First-principles data

We ran DD-RSH-CAM on Nb on Cu's site in CuNbO3 [P21/c] and found that its ε(4+/2+) − E_v is 2.00 eV and its E_c − ε(4+/2+) is 0.38 eV.